DFT results

At the r²SCAN+U+rVV10 level, MnSe2I12 (C2/m) shows a first-neighbor distance r(Se–I) of 2.67 Å and a first-neighbor distance r(Mn–I) of 2.81 Å. At the r²SCAN+rVV10 level, V2Se (P4/nmm, No. 129) shows a N(E) within ~0.2 eV of EF of 0.781 states/eV per atom. According to r²SCAN+U, Ni3Pt3Rh4Ir2O18 (P3, No. 143) has a calculated min. direct gap of 1.06 eV. According to DFT (r2SCAN), Ta2As (Pnnm) has a first-neighbor distance r(Ta–As) of 2.58 Å. At the DFT (r2SCAN) level, MnRuIrSi (F-43m) shows a net magnetization of 0.0 μB per atom. At the r²SCAN shifted to the HSE06 gap+SOC level, CaBi2ZrO6 (R3, No. 146) shows a photon energy hν at the 1 per micron onset of direct absorption of 3.78 eV, a calculated optical absorption onset relative to Eg of 0.06 eV, a photon energy hν at the 10 per micron onset of direct absorption of 3.86 eV, an optical absorption coefficient for vertical transitions at a wavelength of 589 nm of 0.00 per μm and an ideal solar cell efficiency for a 0.5 μm thick absorber with direct absorption only of 0.3 %. According to evGW0@r²SCAN, MgCdZnSe3 (P63mc) (at 3 GPa) has a calculated band-gap energy of 2.6 eV. At the DFT (r2SCAN) level, LaAgC (C2/m, No. 12) shows a Vzz(C) of -4.66 ×10²¹ V/m² and an EFG asymmetry parameter η at the C site of 0.04.